Simulation summary

1. Cr2GeTe3 (P21/m): r2SCAN+rVV10 (remark: the magnetic order is undecided) net moment per formula unit 2.30 μB
2. NaAg2EuF8 (I422): r²SCAN net moment per formula unit 8.00 μB
3. D03 Fe<sub>3</sub>Ge: RPBE net moment per formula unit 5.99 μB
4. LiCeNF<sub>2</sub> (Cmcm): r2SCAN+rVV10 net moment per formula unit 0.00 μB